SCAN predicts that zinc-blende CoN has a volume of the conventional unit cell (8 atoms) of 74.88 Å³. r2SCAN gives TiIrAuCu (Pmmm, orthorhombic) a volume of the conventional unit cell (4 atoms) of 58.11 Å³ and a volume per atom of 14.53 Å³. r2SCAN+U+rVV10 gives SrMn2O4 (C2221, orthorhombic) a volume of the conventional unit cell (28 atoms) of 326.8 Å³ and a volume per atom of 11.67 Å³. LDA predicts that Nb2C (P42/mnm, tetragonal) has a volume of the conventional unit cell (6 atoms) of 81.86 Å³. PBEsol predicts that Sc2SiS (R-3m, rhombohedral) has a volume of the conventional unit cell (hexagonal axes) of 220.2 Å³ and a number of formula units Z of 3. MACE-MPA-0+D3(BJ) (machine-learned potential) predicts that Cd2Sn2PSb3 (C2, monoclinic) has a volume of the conventional unit cell of 507.7 Å³ and a number of atoms in the cell of 16. r2SCAN predicts that Zr3Si21N32 (P-6, hexagonal) has a volume of the conventional unit cell of 607.0 Å³ and a number of atoms in the cell of 56. LDA predicts that HfTeHI (Cm) has a volume of the conventional unit cell of 168.5 Å³ and a number of formula units Z of 2. N12 predicts that hcp Zn has a volume of the conventional unit cell of 28.55 Å³ and a number of atoms in the cell of 2. PET-OMat-S (machine-learned potential) gives LiZrPdAl (P4/nmm, tetragonal) a volume of the conventional unit cell of 131.0 Å³ and a number of formula units Z of 2. PBE gives MnAl (Pm-3m, cubic) a volume of the conventional unit cell (2 atoms) of 25.77 Å³ and a volume per atom of 12.88 Å³. LDA gives Ca6InGaO2 (Fm-3m, cubic) a volume of the conventional unit cell of 838.9 Å³ and a number of formula units Z of 4. PBEsol predicts that RuAs4 (P-1, triclinic) has a volume of the conventional unit cell of 280.7 Å³ and a number of atoms in the cell of 15. r2SCAN predicts that Mg2Pt2SbTe (P-4m2, tetragonal) has a volume of the conventional unit cell (Z = 1) of 126.4 Å³. LDA predicts that GeSi2 (Cm) has a volume of the conventional unit cell of 485.7 Å³ and a number of formula units Z of 8. HSE06 gives YAg2Zn2 (I4/mmm) a volume of the conventional unit cell of 197.5 Å³ and a number of formula units Z of 2. HSE06 gives Ba2TbSbO6 (Fm-3m) a volume of the conventional unit cell of 602.0 Å³, a number of formula units Z of 4 and a volume per atom of 15.05 Å³. r2SCAN gives Heusler Co2MnSi (Fm-3m, cubic) a volume of the conventional unit cell (Z = 4) of 174.1 Å³. PBEsol predicts that Li2Al2GeO6 (C2/m, monoclinic) has a volume of the conventional unit cell (22 atoms) of 200.1 Å³. PBE0 predicts that PbCd2F6 (Immm) has a volume of the conventional unit cell of 261.9 Å³, a number of atoms in the cell of 18 and a volume per atom of 14.55 Å³. vdW-DF-cx predicts that Ni5Au (P4/mmm, tetragonal) has a volume of the conventional unit cell (Z = 1) of 70.58 Å³. MACE-MPA-0 (machine-learned potential) gives Nb2Tl (I4/mmm, tetragonal) a volume of the conventional unit cell (6 atoms) of 116.6 Å³. r2SCAN gives Mg3RhCu2 (P4/mmm) a volume of the conventional unit cell (6 atoms) of 90.42 Å³. PBEsol gives TiRuSi2 (Pmn21, orthorhombic) a volume of the conventional unit cell (Z = 2) of 109.0 Å³ and a volume per atom of 13.62 Å³.